DFT results

r²SCAN+rVV10 gives KBiMgCl6 (No. 163) a cell volume (Z = 2) of 523.6 Å³.